Calculations on NbCo₂Si₂ in I4/mmm with DFT-r2SCAN yield a volume per atom of 12.6 A^3/atom.
With DFT-PBE, we obtain for zinc-blende CdTe in F-43m (at 1 GPa) an electron effective mass of 0.06 m_e. Measurements on CdTe (zincblende, F-43m) at ambient pressure find an electron mass of 0.11 m_e (300 K).
With SevenNet-0 (machine-learned potential), we obtain for PdPtSbI in P3m1 a lowest optical phonon frequency at Γ (imaginary shown as negative) of 42.05 cm⁻¹.
Calculations on LiMn₂O₂F₃ in Cmcm with DFT-r2SCAN yield a maximum local spin moment of 3.740 μ_B.